First-principles data

formula, symmetry, case, functional, result
trigonal PmPbTlBr6, "P-31c, trigonal", -, r2SCAN+rVV10, m_n* parallel to the (001) plane 3.6 m0; electron mass parallel to the c-axis 1.6 m0
tetragonal CdFe2Mn, "P4/mmm, tetragonal", -, HISS, magnetization M 2.56 μ_B/atom
CaPtF6(01-12) [R-3]/InSb(110) [F-43m] interface, -, -, r2SCAN+rVV10, work of separation per unit area 0.458 J/m^2; shortest film–substrate distance 2.20 Å; interfacial dipole 0.751 eV
Ca2AgAu7, P-4m2, -, r2SCAN meta-GGA, "unscreened intraband plasma energy 4.87 eV; minimum principal-axis bare plasma energy ħω_p,min 4.19 eV; ħω of the lowest plasmon 9.63 eV; quasi-static Q_LSPR (−ε_1/ε_2) at 633 nm 0.57; solar absorptance of an opaque sample 38 %; daylight transmittance of a 10 nm film 41 %"
Hf3Si, Pm-3m, -, AM05, formation energy from the elements -0.34 eV per atom
"Ga2O3(0001) [R-3c]/ZnPdF6(0001) [R-3] interface, fit 2", -, -, r2SCAN+rVV10, work of separation per unit area 1.62 J/m^2; shortest film–substrate distance 1.99 Å; interfacial dipole -1.86 eV
tetragonal Co8Ru, "I4/mmm, tetragonal", -, MACE-MPA-0 (machine-learned potential), lowest zone-center optical phonon frequency (negative if imaginary) 137.7 cm⁻¹
tetragonal CuAg2PSe4(110) slab, "I-4, tetragonal", "outermost layer Se, subsurface AgCu", r2SCAN meta-GGA, work function φ 5.79 eV
monoclinic PtNb2S6, "C2/m, monoclinic", -, HSE06 hybrid DFT, calculated band gap E_g 0.00 eV
C3H5N9, P-1, -, r2SCAN+rVV10, convex hull distance ΔE_hull 284 meV per atom; E_coh 4.48 eV per atom; mass per unit volume 1.73 g/cc
Ra2MgRuO6, Fm-3m, -, r2SCAN meta-GGA, real part of the dielectric function at 633 nm 7.2; absorptive part ε_2 of the complex permittivity for 633 nm light 6.0
monoclinic Zn4Ca3Si2, "C2/m, monoclinic", -, r2SCAN meta-GGA, C11 98.3 GPa; C12 34.6 GPa; C13 26.3 GPa; C22 145 GPa; C23 31.1 GPa; C33 110 GPa
tetragonal GaNi9Si2, "P4/mmm, tetragonal", -, r2SCAN meta-GGA, real part of the dielectric function at 633 nm -14; absorptive part ε_2 of the complex permittivity for 633 nm light 29
BaMn3(PO4)3, Imma, -, r2SCAN+U, bulk modulus K 104 GPa
hexagonal AlBeLa3S7, "P63, hexagonal", -, r2SCAN meta-GGA, bulk modulus K 56 GPa
Cu2ZnGeTe2S2, C2, -, "HSE06 with spin-orbit coupling where it matters, at 300 K", n-type DOS effective mass m_d* at the HSE06 level 0.25 m0